At the r2SCAN+U+rVV10 level, Mn2Ag4NaCl12 [P2/m] shows a unit cell volume (19 atoms) of 448.8 Å³ and a volume per atom of 23.62 Å³.
At the DFT-r2SCAN level, Ge2OsSi21O48 [P1] shows a volume of the unit cell of 921.6 Å³, a number of formula units Z of 1 and a volume per atom of 12.80 Å³.
According to DFT-PBEsol, YbSnWO6 [P4mm] has a conventional cell volume of 119.6 Å³, a number of formula units Z of 1 and a volume per atom of 13.29 Å³.
At the DFT (LDA) level, CoW2 [Fmmm] shows a cell volume V (12 atoms) of 161.6 Å³ and a volume per atom of 13.46 Å³.
According to r2SCAN+rVV10, Sr6IrPd [C2/m] has a conventional cell volume of 666.9 Å³ and a number of formula units Z of 2.
At the DFT-PBEsol level, BeLi2H4 [Pna2_1] shows a unit cell volume of 246.4 Å³, a number of atoms in the cell of 28 and a volume per atom of 8.800 Å³.
At the DFT-PBE level, AlInZr4C2 [P-6m2] shows a unit cell volume of 143.9 Å³ and a number of formula units Z of 1.
According to DFT-r2SCAN, Sc18O4N13H [P4/mmm] has a volume of the conventional unit cell (36 atoms) of 406.1 Å³.
At the DFT-r2SCAN level, Al3Ga2Sc [P4/mmm] shows a unit cell volume of 200.3 Å³, a number of formula units Z of 2 and a volume per atom of 16.69 Å³.
According to DFT-PBEsol, ordered Cd0.5Mg0.5Se [P3m1] has a conventional cell volume (4 atoms) of 108.9 Å³.
At the DFT-PBEsol level, PbAl2HgBr4 [C2/m] shows a volume of the conventional unit cell of 498.6 Å³, a number of atoms in the cell of 16 and a volume per atom of 31.16 Å³.
According to LAK, MgRh3B [Pm-3m] has a cell volume of 70.28 Å³ and a number of formula units Z of 1.
According to DFT-r2SCAN, B2 NiMn [Pm-3m] has a unit cell volume of 24.95 Å³ and a number of atoms in the cell of 2.
According to DFT-PBE, Zn4SeTe3 [P-4m2] has a unit-cell volume of 222.7 Å³ and a number of formula units Z of 1.
At the DFT-r2SCAN level, Ga2Ti2La [I4/mmm] shows a cell volume V (Z = 2) of 214.3 Å³ and a volume per atom of 21.43 Å³.
At the r2SCAN+rVV10 level, Bi2Zr3HfSb2 [P3m1] shows a volume of the conventional unit cell of 202.5 Å³ and a number of formula units Z of 1.
At the DFT-r2SCAN level, CGeSi4 [P3m1] shows a volume of the unit cell of 102.7 Å³ and a number of formula units Z of 1.
According to MACE-MPA-0 (machine-learned potential), Cu4SSeTe2 [P3m1] has a unit cell volume of 179.3 Å³ and a number of formula units Z of 1.
According to r2SCAN+U, M-type hexaferrite Fe12SrO19 has a unit-cell volume (Z = 2) of 695.0 Å³ and a volume per atom of 10.86 Å³.
At the r2SCAN+U level, FeSbO4 [I-4m2] shows a volume of the unit cell of 148.9 Å³, a number of atoms in the cell of 12 and a volume per atom of 12.41 Å³.
According to PET-OMAD-S (machine-learned potential), Sr2Mg2SiGa [P21/m] has a cell volume V (Z = 2) of 312.5 Å³ and a volume per atom of 26.04 Å³.
According to DFT-r2SCAN, NbZr3N4 [Imma] has a conventional cell volume (32 atoms) of 375.5 Å³ and a volume per atom of 11.73 Å³.
At the DFT-r2SCAN level, HfTi5Fe6 [Cmmm] shows a cell volume V of 314.9 Å³ and a number of atoms in the cell of 24.
At the rev-vdW-DF2 level, Hf2MoCu [P4/mmm] shows a conventional cell volume of 69.66 Å³ and a number of formula units Z of 1.
At the SevenNet-l3i5 (machine-learned potential) level, m-Nb12O29 shows a unit cell volume (82 atoms) of 1205 Å³.
According to DFT-r2SCAN, ZnCoB [Cmcm] has a cell volume of 117.1 Å³, a number of atoms in the cell of 12 and a volume per atom of 9.760 Å³.
According to DFT-r2SCAN, Rh2CaSi2 [I4/mmm] has a cell volume V (Z = 2) of 166.0 Å³.
According to r2SCAN+rVV10, ZnCa2Br6 [Cm] has a cell volume V of 555.3 Å³ and a number of formula units Z of 2.
According to DFT-r2SCAN, InTlRb2O4 [P2/m] has a unit cell volume (8 atoms) of 129.3 Å³.
According to r2SCAN+rVV10, VNi2Te3 [P2_1/m] has a cell volume of 264.4 Å³, a number of formula units Z of 2 and a volume per atom of 22.03 Å³.
According to DFT (LDA), SbB3O6 [C2] has a unit cell volume of 212.7 Å³ and a number of atoms in the cell of 20.
According to PET-OMAD-S (machine-learned potential), NbZr2HfN4 [Cmmm] has a unit cell volume of 181.8 Å³ and a number of atoms in the cell of 16.